When hexagonal molybdenum phosphide Mo$_{2}$P$_{3}$ in P$\bar{6}$m2 is calculated with r2SCAN meta-GGA, the conventional cell volume (Z = 1) is 77.88 Å³.
When hexagonal ordered Ta$_{0.2}$Nb$_{0.8}$P in P$\bar{6}$m2 is calculated with PET-MAD-S 1.6 (machine-learned potential), the conventional cell volume is 159.2 Å³, the number of atoms in the cell is 10 and the volume per atom is 15.92 Å³.
When rhombohedral IrCoGeSi$_{3}$ in R3m is calculated with MACE-MPA-0 (machine-learned potential), the conventional cell volume (hexagonal axes) is 266.2 Å³, the number of formula units Z is 3 and the volume per atom is 14.79 Å³.
When Mo3Rh in Pm-3n is calculated with OFR2, the conventional cell volume (Z = 2) is 120.4 Å³ and the volume per atom is 15.05 Å³.
When orthorhombic FeCoPdMn intermetallic in Pmmm is calculated with DFT (PBEsol), the conventional cell volume is 47.37 Å³ and the number of atoms in the cell is 4.
We ran r2SCAN meta-GGA on tetragonal ruthenium silicide Ru$_{3}$Si in P4/mmm and found that its conventional cell volume is 51.96 Å³ and its number of atoms in the cell is 4.
We ran r2SCAN meta-GGA on orthorhombic iron cobalt boride Fe$_{3}$CoB$_{2}$ in Pma2 and found that its conventional cell volume is 108.0 Å³ and its number of formula units Z is 2.
We ran DFT-LDA on In4GaP5 in Imm2 and found that its conventional cell volume (20 atoms) is 475.8 Å³.
We ran r²SCAN+D3 on Lu2Si3O9 in P-62m and found that its conventional cell volume (14 atoms) is 179.1 Å³.
We ran HSE06+D3 on monoclinic Ga$_{6}$In$_{2}$Se$_{7}$S in Cm and found that its conventional cell volume is 833.4 Å³ and its number of formula units Z is 2.
We ran HSE06 hybrid DFT on Ta₂NbMoP₄ in P3m1 and found that its conventional cell volume (8 atoms) is 121.9 Å³.
When LiGaSSe in I212121 is calculated with HSE06 hybrid DFT, the conventional cell volume is 345.8 Å³ and the number of atoms in the cell is 16.
When 1T-tantalum diselenide in P$\bar{3}$m1 is calculated with PBE+D3(BJ), the conventional cell volume is 62.96 Å³, the number of formula units Z is 1 and the volume per atom is 20.99 Å³.
We ran DFT (PBE) on Cu3Au-type AuAg$_{3}$ and found that its conventional cell volume (Z = 1) is 71.17 Å³.
We ran SevenNet-0 (machine-learned potential) on monoclinic Ta$_{6}$Hf$_{2}$Si$_{3}$Ge in C2 and found that its conventional cell volume is 408.8 Å³ and its number of formula units Z is 2.
We ran r²SCAN+U on NaLiMo2O4 in C2/m and found that its conventional cell volume (16 atoms) is 175.8 Å³.
We ran DFT (PBEsol) on Na3Cu3As2Se2S6 in P1 and found that its conventional cell volume is 349.3 Å³ and its number of atoms in the cell is 16.
We ran r²SCAN+rVV10 on monoclinic potassium thallium lead chloride K$_{2}$TlPbCl$_{6}$ in P2$_{1}$/c and found that its conventional cell volume is 600.6 Å³ and its number of atoms in the cell is 20.
When monoclinic lithium chromium titanium oxide Li$_{4}$CrTiO$_{6}$ in C2 is calculated with r2SCAN meta-GGA, the conventional cell volume is 205.4 Å³ and the number of formula units Z is 2.
We ran r²SCAN+SOC on hexagonal Ba$_{3}$Mg$_{3}$In$_{2}$Ga intermetallic in P$\bar{6}$2m and found that its conventional cell volume (Z = 1) is 294.5 Å³.
When Sn2Si2SO7 in Cm is calculated with r2SCAN meta-GGA, the conventional cell volume (Z = 2) is 306.2 Å³.
When cubic Pt (platinum) in Fm$\bar{3}$m is calculated with r²SCAN+SOC, the conventional cell volume (4 atoms) is 61.21 Å³.
We ran DFT (PBEsol) on trigonal barium disilicide in P$\bar{3}$m1 and found that its conventional cell volume (Z = 1) is 73.31 Å³.
When tetragonal PtCo$_{3}$Al$_{4}$ intermetallic in P4/mmm is calculated with PET-MAD-S 1.6 (machine-learned potential), the conventional cell volume is 96.59 Å³ and the number of formula units Z is 1.
We ran r2SCAN meta-GGA on tetragonal cesium chloride CsCl$_{2}$ in I4/mmm and found that its conventional cell volume is 473.4 Å³, its number of atoms in the cell is 12 and its volume per atom is 39.45 Å³.
When KTe2 in I4/mcm is calculated with r2SCAN meta-GGA, the conventional cell volume (12 atoms) is 446.2 Å³.
When tetragonal FePt$_{2}$ intermetallic in I4/mmm is calculated with EAM (force field), the conventional cell volume is 80.92 Å³, the number of atoms in the cell is 6 and the volume per atom is 13.49 Å³.
When PbSrZr2O6 in P4/mmm is calculated with DFT (PBEsol), the conventional cell volume (Z = 1) is 141.7 Å³.
We ran rVV10 on hexagonal Rn in P6$_{3}$/mmc (remark: doubtful: two programs disagree under rVV10) and found that its conventional cell volume is 117.5 Å³ and its number of atoms in the cell is 2.
When trigonal MoZrS$_{3}$Te in P3m1 is calculated with r²SCAN+D3(BJ), the conventional cell volume (Z = 1) is 127.5 Å³.
We ran r2SCAN meta-GGA on orthorhombic magnesium manganese aluminum sulfide MgMnAlS$_{4}$ in Imma and found that its conventional cell volume is 535.9 Å³ and its number of atoms in the cell is 28.
We ran r²SCAN+rVV10 on Pt2In2Te5 in P-3 and found that its conventional cell volume (72 atoms) is 2177 Å³.